First-principles data

Q: What does r²SCAN with spin–orbit coupling give for n-type conduction in chalcopyrite-ordered In0.5Ga0.5As (remark: The undoped crystal's own electrons and holes change the coefficient by 10 μV/K or more up to 10¹⁸ per cm³ at 900 K, and the second set's often at heavier doping and lower temperature too. Those values hang on the gap, and on giving electrons and holes the same relaxation time. r2SCAN usually makes a gap too narrow. HSE06 gives these bands a gap of 0.80 eV)?
A: The Seebeck coefficient at 900 K and a carrier concentration of 1e+18 cm⁻³ is -205 μV K⁻¹ and the Seebeck coefficient at 900 K and a carrier concentration of 1e+19 cm⁻³ is -110 μV K⁻¹.

Task: estimate the DFT-r2SCAN result for Sc2Pt3AuSi4 (P-4m2).
Answer: reflectance (λ = 450 nm) 46 %, reflectance (λ = 550 nm) 45 %, reflectance (λ = 633 nm) 44 % and reflectance (λ = 650 nm) 44 %